Task: estimate the r2SCAN+U result for F3 Na1 Ni1 [Pnma].
Answer: density-of-states mass of conduction electrons 9.8 m₀, 300 K effective density of conduction-band states N_C 7.7e+20 per cm³, separation between the lowest conduction band and the next one of the same spin 0.00 eV, hole effective mass m_p* 6.4 m₀, valence-band density-of-states effective mass 7.1 m₀ and N_V (300 K) 4.8e+20 per cm³

Q: What does r2SCAN+rVV10 give for Cs1 Mo1 Rb1 S2 Se1 [C2/m]?
A: The density-of-states mass of conduction electrons is 5.3 m₀, the 300 K effective density of conduction-band states N_C is 3.1e+20 per cm³, the separation between the lowest conduction band and the next one of the same spin is 0.00 eV, the hole effective mass m_p* is 3.5 m₀, the valence-band density-of-states effective mass is 3.9 m₀ and the N_V (300 K) is 1.9e+20 per cm³.

Task: estimate the r2SCAN+U result for Fe1 K1 Na4 O4 [Pbca].
Answer: density-of-states mass of conduction electrons 0.52 m₀, 300 K effective density of conduction-band states N_C 9.4e+18 per cm³, separation between the lowest conduction band and the next one of the same spin 0.21 eV, hole effective mass m_p* 23 m₀, valence-band density-of-states effective mass 19 m₀ and N_V (300 K) 2.1e+21 per cm³

Q: What does r²SCAN give for Ba1 F7 Ga1 Zn1 [P21/c]?
A: The density-of-states mass of conduction electrons is 0.53 m₀, the 300 K effective density of conduction-band states N_C is 9.6e+18 per cm³, the energy offset of the second conduction band from the first is 1.14 eV, the valence-band density-of-states effective mass is 24 m₀, the N_V (300 K) is 2.9e+21 per cm³ and the energy separation between the two highest valence bands is 0.00 eV.

Q: What does r2SCAN+rVV10 give for Br8 Ca2 Na1 Sc1 [P2/m]?
A: The density-of-states mass of conduction electrons is 12 m₀, the 300 K effective density of conduction-band states N_C is 1.1e+21 per cm³, the energy offset of the second conduction band from the first is 0.00 eV, the hole effective mass m_p* is 3.4 m₀, the valence-band density-of-states effective mass is 3.8 m₀ and the N_V (300 K) is 1.8e+20 per cm³.

Task: estimate the r2SCAN+rVV10 result for Fe1 Fr2 S2 [Ibam].
Answer: density-of-states mass of conduction electrons 0.83 m₀, 300 K effective density of conduction-band states N_C 1.9e+19 per cm³, separation between the lowest conduction band and the next one of the same spin 0.24 eV, E_CBM(opposite spin) − E_CBM 0.35 eV, hole effective mass m_p* 13 m₀ and valence-band density-of-states effective mass 8.2 m₀

Task: estimate the r2SCAN+rVV10 result for At1 Br5 Tl6 [C2/m].
Answer: density-of-states mass of conduction electrons 0.53 m₀, 300 K effective density of conduction-band states N_C 9.6e+18 per cm³, energy offset of the second conduction band from the first 0.84 eV, hole effective mass m_p* 0.44 m₀, valence-band density-of-states effective mass 0.91 m₀ and N_V (300 K) 2.2e+19 per cm³

Task: estimate the r²SCAN result for In1 Nb3 O24 P6 [R3].
Answer: density-of-states mass of conduction electrons 8.5 m₀, 300 K effective density of conduction-band states N_C 6.2e+20 per cm³, energy offset of the second conduction band from the first 0.00 eV, hole effective mass m_p* 11 m₀, valence-band density-of-states effective mass 14 m₀ and N_V (300 K) 1.3e+21 per cm³

Q: What does r2SCAN+rVV10 give for C12H12N10NiO4S2 [P-1]?
A: The density-of-states mass of conduction electrons is 8.5 m₀, the 300 K effective density of conduction-band states N_C is 6.2e+20 per cm³, the separation between the lowest conduction band and the next one of the same spin is 0.21 eV, the E_CBM(opposite spin) − E_CBM is 0.00 eV, the hole effective mass m_p* is 15 m₀ and the valence-band density-of-states effective mass is 9.0 m₀.

Q: What does r2SCAN+U+rVV10 give for Cl6 Cu1 K1 Mn1 [C2]?
A: The density-of-states mass of conduction electrons is 5.8 m₀, the 300 K effective density of conduction-band states N_C is 3.5e+20 per cm³, the separation between the lowest conduction band and the next one of the same spin is 4.80 eV, the E_CBM(opposite spin) − E_CBM is 0.34 eV, the hole effective mass m_p* is 14 m₀ and the valence-band density-of-states effective mass is 9.9 m₀.

Task: estimate the r2SCAN+rVV10 result for RbAcSe2 [R-3m].
Answer: density-of-states mass of conduction electrons 1.3 m₀, 300 K effective density of conduction-band states N_C 3.9e+19 per cm³, energy offset of the second conduction band from the first 2.07 eV, hole effective mass m_p* 1.6 m₀, valence-band density-of-states effective mass 2.8 m₀ and N_V (300 K) 1.2e+20 per cm³

Task: estimate the r²SCAN result for Cl2 F1 N3 Sr6 [P-3m1].
Answer: density-of-states mass of conduction electrons 0.64 m₀, 300 K effective density of conduction-band states N_C 1.3e+19 per cm³, energy offset of the second conduction band from the first 0.29 eV, hole effective mass m_p* 12 m₀, valence-band density-of-states effective mass 19 m₀ and N_V (300 K) 2.1e+21 per cm³

Task: estimate the r2SCAN+rVV10 result for Ba1 Cd1 Cl6 Mg1 [P-31c].
Answer: density-of-states mass of conduction electrons 0.55 m₀, 300 K effective density of conduction-band states N_C 1e+19 per cm³, energy offset of the second conduction band from the first 0.31 eV, hole effective mass m_p* 8.9 m₀, valence-band density-of-states effective mass 13 m₀ and N_V (300 K) 1.1e+21 per cm³

Q: What does r²SCAN give for NaIn2GaF6 [Fm-3m]?
A: The density-of-states mass of conduction electrons is 1.2 m₀, the 300 K effective density of conduction-band states N_C is 3.1e+19 per cm³, the energy offset of the second conduction band from the first is 1.11 eV, the hole effective mass m_p* is 2.0 m₀, the valence-band density-of-states effective mass is 4.8 m₀ and the N_V (300 K) is 2.7e+20 per cm³.

Q: What does r2SCAN+U give for Cr1 Na1 O6 Ti2 [C2/c]?
A: The density-of-states mass of conduction electrons is 9.4 m₀, the 300 K effective density of conduction-band states N_C is 7.2e+20 per cm³, the separation between the lowest conduction band and the next one of the same spin is 0.00 eV, the hole effective mass m_p* is 30 m₀, the valence-band density-of-states effective mass is 20 m₀ and the N_V (300 K) is 2.2e+21 per cm³.

Task: estimate the r²SCAN result for La2Ti3O9 [I23].
Answer: density-of-states mass of conduction electrons 0.80 m₀, 300 K effective density of conduction-band states N_C 1.8e+19 per cm³, energy offset of the second conduction band from the first 1.01 eV, hole effective mass m_p* 2.3 m₀, valence-band density-of-states effective mass 4.4 m₀ and N_V (300 K) 2.3e+20 per cm³